r2SCAN with HSE06 band edges predicts that interstitial Mg in wurtzite ZnO in P63mc (remark: further charges may be stable) has a (2+/1+) thermodynamic transition level above the valence band edge of 2.40 eV, a (2+/1+) thermodynamic transition level below the conduction band edge of 0.13 eV and a (1+/0) thermodynamic transition level below the conduction band edge of 0.03 eV.
r2SCAN gives the F_N defect in non-crystalline Al₅₀N₅₀ (arithmetic mean over sites) (remark: the same calculation in HSE06 failed its lab check in oxides; a learned potential made the glass) a (2+/1+) thermodynamic transition level above the valence band edge of 1.83 eV, a (1+/0) thermodynamic transition level above the valence band edge of 1.67 eV and a (2+/0) thermodynamic transition level above the valence band edge of 1.75 eV.